According to DFT (PBEsol), monoclinic Ti₃Si₃N₈ (Pm, monoclinic) has a volume of the conventional unit cell of 165.4 Å³, a number of atoms in the cell of 14 and a volume per atom of 11.81 Å³.